At the r2SCAN+rVV10 level, CdSiAsP [Cc] shows a net magnetic moment of 0.00 μB per atom.